Computed values

According to DFT-HSE06, monoclinic Rb4AgAuSb2 in C2/m has a theoretical Eg^dir of 1.75 eV, a theoretical Eg (with SOC) of 1.67 eV and a theoretical spin-orbit-corrected direct band-gap energy of 1.70 eV.
At the r2SCAN+rVV10 level, trigonal HgInZrI6 in P312 shows a theoretical Eg^dir of 0.31 eV and a theoretical Eg (with SOC) of 0.15 eV.
At the DFT-HSE06 level, rhombohedral RaPdF6 in R-3m shows a theoretical Eg^dir of 4.37 eV, a theoretical Eg (with SOC) of 4.34 eV and a theoretical spin-orbit-corrected direct band-gap energy of 4.37 eV.
At the GW (G₀W₀@r2SCAN) level, HgZnS2 in Cm shows a theoretical Eg^dir of 1.61 eV, a Z_VBM of 0.75, a spectral weight of the quasiparticle peak at the CBM of 0.78, a theoretical Eg (with SOC) of 1.60 eV and a theoretical spin-orbit-corrected direct band-gap energy of 1.60 eV.
According to DFT-HSE06, trigonal W3As4Se12 in P31m has a theoretical Eg^dir of 0.93 eV and a theoretical Eg (with SOC) of 0.78 eV.
At the DFT-HSE06 level, monoclinic Na2Mg2WO6 in C2/m shows a theoretical Eg^dir of 4.83 eV, a theoretical Eg (with SOC) of 4.74 eV and a theoretical spin-orbit-corrected direct band-gap energy of 4.77 eV.
According to r2SCAN+U, rhombohedral Co2MnFe3(PO4)6 in R3 has a theoretical Eg^dir of 0.65 eV.
At the DFT-HSE06 level, Na3Tl3MnBr8 in R-3m shows a theoretical Eg^dir of 3.86 eV and a theoretical Eg (with SOC) of 3.33 eV.